DFT results

We ran RPBE on intermetallic ErPdBi (F-43m, No. 216) and found that its unit cell volume is 308.4 Å³ and its number of atoms in the cell is 12. We ran AM05 on MgHg4S4Se (Imm2, No. 44) and found that its unit-cell volume is 518.7 Å³ and its number of formula units Z is 2. When lead zirconium titanium selenide (Pb3ZrTi2Se9) (P-3m1, No. 164) is calculated with MACE-MPA-0 (machine-learned potential), the volume of the unit cell is 406.3 Å³, the number of formula units Z is 1 and the volume per atom is 27.09 Å³. When ZnAl4P4S (R3m) is calculated with HSE06, the conventional cell volume (hexagonal axes) is 612.7 Å³ and the number of atoms in the cell is 30. We ran r²SCAN on intermetallic ThPdSn (P6_3mc, No. 186) and found that its unit cell volume is 146.9 Å³ and its number of formula units Z is 2. We ran BEEF-vdW on intermetallic Ta4Nb7Mo (I4/mmm, No. 139) and found that its cell volume is 432.3 Å³, its number of formula units Z is 2 and its volume per atom is 18.01 Å³. We ran PBEsol on CsRbPdC2 (P3m1) and found that its unit-cell volume is 135.9 Å³ and its number of atoms in the cell is 5. When barium manganese fluoride (BaMnF4) (Cmc2_1, No. 36) is calculated with rev-vdW-DF2, the conventional cell volume is 381.4 Å³, the number of formula units Z is 4 and the volume per atom is 15.89 Å³. We ran r²SCAN on intermetallic LaNiGa3 (I-4m2, No. 119) and found that its volume of the conventional unit cell (Z = 2) is 186.0 Å³ and its volume per atom is 18.60 Å³. We ran PBE on cobalt molybdenum silicide (CoMoSi2) (P4/mmm, No. 123) and found that its conventional cell volume (Z = 1) is 50.24 Å³. We ran r²SCAN on CaFe2O4-type NaV2O4 and found that its cell volume is 279.2 Å³ and its number of formula units Z is 4. We ran LDA on titanium molybdenum aluminum nitride (Ti2MoAlN2) (Imm2, No. 44) and found that its unit cell volume (12 atoms) is 139.2 Å³.